Simulation summary

At the DFT-r2SCAN level, PtYSi [I4_1md, No. 109] shows an unscreened Drude plasma energy of 4.40 eV, an unscreened plasma energy (minimum over polarisation directions) of 4.06 eV, a lowest bulk plasmon energy of 15.69 eV, a LSPR quality factor −ε′/ε″ (λ = 633 nm) of 0.56, an αs (opaque sample) of 43 % and a fraction of daylight transmitted by a 10-nm-thick film of 42 %.
At the HISS level, LaZnSn2 [P4/nmm] shows a DOS near EF (about ±0.2 eV) of 0.414 states/eV per atom, a GH of 38.72 GPa, an isotropic Young's modulus in the Voigt–Reuss–Hill (VRH) scheme of 96.02 GPa, a c11 of 120.2 GPa, a c12 of 38.47 GPa and a c13 of 42.29 GPa.
According to r²SCAN+rVV10, the Nb5B6 (010)/PbSe (110) interface (remark: this method failed a lab check: work of separation) has an ideal work of separation of 2.46 J m⁻².
At the DFT-r2SCAN level, RhIrTaO6 [P42nm] shows an EFG Vzz (Rh) of -3.26 ×10²¹ V/m², an EFG Vzz (Ta) of 6.42 ×10²¹ V/m², a Ta quadrupolar coupling magnitude of 492 MHz and a highest Ta NQR frequency of 105 MHz.
At the r²SCAN + SOC level, holes in the valence band of Bi2BaF12 [P-1, No. 2] (remark: The holes are so heavy that they may hop rather than move in bands, which the calculation assumes) shows a peak relaxation-time-normalized power factor at 300 K of 6.7 ×10¹⁰ W/(m K² s).
According to r²SCAN+rVV10, B39H35N26 glass (mass density 1.960 g cm⁻³) (remark: a learned potential made the glass) has a constant-volume specific heat (harmonic approximation, 500 K) of 1.74 J g⁻¹ K⁻¹ and a constant-volume specific heat (harmonic approximation, 600 K) of 1.96 J g⁻¹ K⁻¹.
At the DFT-r2SCAN level, Gd2Tl [P63/mmc] shows an absorptive part of the interband relative permittivity at 0.5 eV of 34, an absorptive part of the interband relative permittivity at 0.75 eV of 29, an absorptive part of the interband relative permittivity at 1 eV of 32, an absorptive part of the interband relative permittivity at 1.25 eV of 25, an absorptive part of the interband relative permittivity at 1.5 eV of 23 and an absorptive part of the interband relative permittivity at 2 eV of 16.
At the DFT-r2SCAN level, Gd4C2Br3 [Pnma] shows a Weiss constant θ of 155 K.
According to DFT-r2SCAN, IrLuSi [Pnma, No. 62] has a resistivity × MFP, worst axis of 44.8 ×10⁻¹⁶ Ω m².
At the DFT-r2SCAN level, PdPrKO3 [C2/m, No. 12] shows a vibrational contribution to the free energy at 50 K of 49 meV per atom, a vibrational contribution to the free energy at 100 K of 47 meV per atom, a vibrational contribution to the free energy at 200 K of 33 meV per atom, a vibrational contribution to the free energy at 298 K of 11 meV per atom, a vibrational contribution to the free energy at 600 K of -97 meV per atom and a vibrational contribution to the free energy at 1000 K of -297 meV per atom.
At the Stillinger-Weber (force field) level, ordered Hg0.75Zn0.25S0.5Se0.5 [Cmm2, No. 35] shows a lowest Γ-point phonon frequency excluding acoustic modes (imaginary reported as negative) of 68.60 cm^-1.
According to DFT-r2SCAN, Ir2V4CN [P-3m1, No. 164] has an elastic constant C11 of 530 GPa, an elastic constant C12 of 160 GPa, an elastic constant C13 of 185 GPa, an elastic constant C33 of 576 GPa, an elastic constant C44 of 140 GPa and an elastic constant C14 of -2.0 GPa.
At the r²SCAN+rVV10 with HSE06 band edges level, FeRh (100) deposited on PtGeSe (010) (remark: this method failed a lab check: a barrier's change between two metals on one substrate) shows an n-SBH of 0.34 eV and a p-SBH of 0.55 eV.
At the DFT-r2SCAN level, Al4AgSr [Cmcm, No. 63] shows a cell volume per atom of 20.5 Å³ per atom.
According to DFT-r2SCAN, SrSc3B4O12 [R32, No. 155] (remark: may be too low, without LO-TO splitting) has an upper limit of the phonon spectrum of 1285 cm^-1.
According to SevenNet-l3i5 (machine-learned potential), Ag3CuTi2 [P-6m2, No. 187] (-1.5% (11-20) biaxial strain) (remark: without LO-TO splitting) has an ω_max(Γ) of 223 cm^-1.
According to r²SCAN+U and HSE06, CuCo2(AsO4)2 [P-1] has a highest polar LO phonon frequency of 911 cm^-1.
At the DFT-r2SCAN level, the V_Ti (q = 0) defect in W7Ti [Im-3m, No. 229] (Ti-rich conditions) shows an unrelaxed defect formation energy of 4.94 eV and a change in net magnetisation of 0.0 μB.
According to r²SCAN with HSE06 band edges, the Hf_Ba defect in HfBa2O4 [I4/mmm, No. 139] (optimal growth conditions for forming the defect) has an E_form at the VBM (q = +2) of -4.38 eV.
At the r²SCAN+rVV10 level, the hexagonal Co (0001)/rhombohedral MoS2 (0001) interface shows a minimum atom–atom distance between film and substrate of 2.17 Å and an interface dipole barrier of 0.316 eV.
At the optB88-vdW level, Pt6Zr2B [Fm-3m, No. 225] (remark: without LO-TO splitting) shows an ω_max(Γ) of 467 cm^-1.
According to DFT-r2SCAN, Pd4Nb3C3 [P4/nmm, No. 129] has a cell volume per atom of 12.9 Å³ per atom.
According to DFT-r2SCAN, BiZrY [I4/mmm, No. 139] has a heat of formation of -0.70 eV atom⁻¹.
According to DFT-r2SCAN, ordered AgIn0.5Ga0.5Te2 [I-4, No. 82] has a density of 5.84 g/cm^3, a decomposition energy ΔEd (compound minus competing phases) of 2 meV per atom and a cohesive energy of 2.86 eV atom⁻¹.
According to DFT-r2SCAN, NiTaSi [Pnma, No. 62] has a Ni quadrupolar coupling magnitude of 7.84 MHz, a highest Ni NQR frequency of 3.95 MHz, an EFG Vzz (Si) of 1.99 ×10²¹ V/m² and a Si-site field-gradient asymmetry parameter of 0.03.
At the r²SCAN with HSE06 band edges level, Sr vacancy in SrTiO3 [R-3c] (in the growth that favours it most) (remark: further charges may be stable; By its imaginary polar vibration the perfect crystal would distort at 0 K, and these numbers are for the undistorted form) shows an E_form (EF at midgap) of 1.21 eV.
At the r²SCAN+U level, the (100) surface of Ti2VO5 [C2/c] (ending in O over Ti, from the bulk band edges) shows a surface electron affinity (EA) of 3.96 eV.
According to DFT-r2SCAN, InPd2Y2 [P4/mbm, No. 127] has a shear modulus μ of 35.6 GPa, an E-modulus of 94.5 GPa, a Poisson's ratio σ of 0.33, a density of 7.63 g/cm^3, a bulk modulus of 92.0 GPa and an elastic anisotropy index Aᵁ of 0.25.
At the HSE06 with spin-orbit coupling where it matters, over all directions level, USrBa2O6 [P2_1/c, No. 14] (carriers: electrons) (remark: or more) shows an electron band mass of 50.00 m_0.
At the PET-OMat-S (machine-learned potential) level, Co3Ge [Pm-3m, No. 221] shows a lowest Γ-point phonon frequency excluding acoustic modes (imaginary reported as negative) of 149.8 cm^-1.
According to DFT-r2SCAN, Ir5Sr6O15 [R32, No. 155] has an ab-plane effective electron mass of 25 m_0 and a me* along c of 21 m_0.
At the DFT-r2SCAN level, InCoLa3 [R-3c, No. 167] shows a wavelength of the dip in reflectivity of 400 nm and a reflectivity at the dip of 45 %.